First-principles data

DFT-r2SCAN predicts that Sr3In2Sn3 (space group Cmcm) has an electrons per atom (filled shells, In 5s) of 1.3, a band centre from the Fermi level (filled shells, In 5s) of -6.00 eV, an electrons per atom (filled shells, In 5p) of 2.3, a band centre from the Fermi level (filled shells, In 5p) of -3.19 eV, an electrons per atom (filled shells, Sn 5s) of 1.5 and a band centre from the Fermi level (filled shells, Sn 5s) of -7.24 eV.
DFT-r2SCAN gives Hf5NbIn2 (space group I4/mmm) an electrons per atom (filled shells, In 5p) of 2.4 and a band centre from the Fermi level (filled shells, In 5p) of -3.04 eV.
DFT-r2SCAN gives Y$_{6}$CN$_{2}$S$_{2}$ (space group C2/m, monoclinic) an electrons per atom (filled shells, Y 4d) of 1.8, a band centre from the Fermi level (filled shells, Y 4d) of -2.91 eV, an electrons per atom (filled shells, C 2p) of 3.4, a band centre from the Fermi level (filled shells, C 2p) of -2.05 eV, an electrons per atom (filled shells, N 2p) of 4.2 and a band centre from the Fermi level (filled shells, N 2p) of -3.47 eV.
r2SCAN+rVV10 predicts that Fr2LiSbCl6 (space group Fm-3m) has an electrons per atom (filled shells, Sb 5s) of 2.0, a band centre from the valence band top (filled shells, Sb 5s) of -7.08 eV, an electrons per atom (filled shells, Sb 5p) of 1.9, an electrons per atom (filled shells, Cl 3p) of 5.6 and a band centre from the valence band top (filled shells, Cl 3p) of -2.21 eV.
DFT-r2SCAN gives MgAg$_{12}$In$_{6}$ (space group R$\bar{3}$, rhombohedral) an electrons per atom (filled shells, Ag 4d) of 9.8, a band centre from the Fermi level (filled shells, Ag 4d) of -5.05 eV, an electrons per atom (filled shells, In 5s) of 1.4, a band centre from the Fermi level (filled shells, In 5s) of -5.61 eV, an electrons per atom (filled shells, In 5p) of 2.5 and a band centre from the Fermi level (filled shells, In 5p) of -2.97 eV.
r2SCAN+rVV10 gives TiMoTe$_{3}$F (space group P3m1, trigonal) an electrons per atom (filled shells, Ti 3d) of 2.7, a band centre from the valence band top (filled shells, Ti 3d) of -1.86 eV, an electrons per atom (filled shells, Mo 4d) of 5.4, a band centre from the valence band top (filled shells, Mo 4d) of -2.69 eV, an electrons per atom (filled shells, Te 5s) of 1.8 and a band centre from the valence band top (filled shells, Te 5s) of -11.63 eV.
DFT-r2SCAN predicts that YAu$_{2}$Al$_{4}$Si (space group P4/nmm, tetragonal) has an electrons per atom (filled shells, Si 3p) of 3.2 and a band centre from the Fermi level (filled shells, Si 3p) of -3.90 eV.
DFT-r2SCAN gives Ba$_{2}$SrMg$_{2}$In$_{2}$ (space group R$\bar{3}$m, rhombohedral) an electrons per atom (filled shells, Ba 5p) of 6.0, a band centre from the Fermi level (filled shells, Ba 5p) of -14.49 eV, an electrons per atom (filled shells, In 5s) of 1.6, a band centre from the Fermi level (filled shells, In 5s) of -5.30 eV, an electrons per atom (filled shells, In 5p) of 3.8 and a band centre from the Fermi level (filled shells, In 5p) of -1.28 eV.